r²SCAN+U+rVV10 run on tetragonal NiCl2F2 [P4/mbm] finished: net magnetic moment μ = 0.00 Bohr magnetons per atom
r²SCAN run on tetragonal FePdAl2 [P4/mmm] finished: net magnetic moment μ = 0.00 Bohr magnetons per atom
HSE06 run on triclinic K2H4CoTe2O10 [P-1] finished: net magnetic moment μ = 0.05 Bohr magnetons per atom
r²SCAN+rVV10 run on Zn2Ga(BC4N4)3(CN)4 [P3m1] finished: net magnetic moment μ = 0.00 Bohr magnetons per atom
PBEsol run on monoclinic CrFe5C3 [P2/m] finished: net magnetic moment μ = 0.91 Bohr magnetons per atom
r²SCAN run on orthorhombic MnRu5Ga6 [Immm] finished: net magnetic moment μ = 0.00 Bohr magnetons per atom
LDA+U run on tetragonal Ca2CrO4 [I4/mmm] finished: net magnetic moment μ = 0.29 Bohr magnetons per atom
r²SCAN+rVV10 run on rhombohedral Lu2AsTe [R-3m] finished: net magnetic moment μ = 0.00 Bohr magnetons per atom
r²SCAN run on monoclinic RhPd2Pt6 [C2/m] finished: net magnetic moment μ = 0.49 Bohr magnetons per atom
r²SCAN run on cubic La12Co6Cu [Im-3] finished: net magnetic moment μ = 0.04 Bohr magnetons per atom
r²SCAN run on hexagonal Li2BaPt3 [P6/mmm] finished: net magnetic moment μ = 0.00 Bohr magnetons per atom
r²SCAN+rVV10 run on orthorhombic ZnAlSbTe [Pmm2] finished: net magnetic moment μ = 0.00 Bohr magnetons per atom
PBEsol run on Fe4PtNi [P6/mmm] finished: net magnetic moment μ = 1.38 Bohr magnetons per atom
r²SCAN run on tetragonal ordered Ba0.5Sr0.5CuO2 [P4/mmm] finished: net magnetic moment μ = 0.00 Bohr magnetons per atom
r²SCAN+U+rVV10 run on orthorhombic Mn3Sb2O4Br4 [Cmce] finished: net magnetic moment μ = 0.00 Bohr magnetons per atom
HLE16 run on monoclinic NiWO4, AFM ↑↓↑↓ finished: net magnetic moment μ = 0.00 Bohr magnetons per atom
PBEsol+SOC run on tetragonal Dy2BiO2 [I4/mmm], at a pressure of 2.5 GPa finished: net magnetic moment μ = 1.93 Bohr magnetons per atom
LDA run on monoclinic CoPS3 [C2/m] finished: net magnetic moment μ = 0.00 Bohr magnetons per atom
r²SCANh run on monoclinic Cu8MnAl15O32 [C2/m] (remark: the magnetic order is undecided) finished: net magnetic moment μ = 0.07 Bohr magnetons per atom
r²SCAN run on PtGe3O8 [C2/c] finished: net magnetic moment μ = 0.00 Bohr magnetons per atom
r²SCAN run on orthorhombic ScVP [Pnma] finished: net magnetic moment μ = 0.00 Bohr magnetons per atom
r²SCAN+U run on monoclinic ZnMn2(PO4)2·H2O [P21/c] finished: net magnetic moment μ = 0.00 Bohr magnetons per atom
r²SCAN+U+rVV10 run on Cs2VI5 [Fmm2] finished: net magnetic moment μ = 0.00 Bohr magnetons per atom
r²SCAN+U run on CsCeBr4 [Cmcm] finished: net magnetic moment μ = 0.00 Bohr magnetons per atom
r²SCAN run on tetragonal Y3Co2Ag [P4/mmm] finished: net magnetic moment μ = 0.00 Bohr magnetons per atom
r²SCAN+rVV10 run on NpOCl2 [Immm] finished: net magnetic moment μ = 0.00 Bohr magnetons per atom
r²SCAN run on monoclinic Sr2NpHfS6 [P21/c] finished: net magnetic moment μ = 0.00 Bohr magnetons per atom
r²SCAN+U run on monoclinic CaBi2NiO6 [P21/c] finished: net magnetic moment μ = 0.00 Bohr magnetons per atom
SCAN run on B19 TiPd [Pmma] (remark: in its own antiferromagnetic order) finished: net magnetic moment μ = 0.00 Bohr magnetons per atom
PBEsol run on tetragonal Ag2CuRu [I-4m2] finished: net magnetic moment μ = 0.29 Bohr magnetons per atom
r²SCAN run on kesterite Ag2ZnGeS4 [I-4] finished: net magnetic moment μ = 0.00 Bohr magnetons per atom
PBEsol run on MgNi5, (010)-oriented film, about 11 Å thick, with gold in place of the outermost nickel finished: net magnetic moment μ = 0.17 Bohr magnetons per atom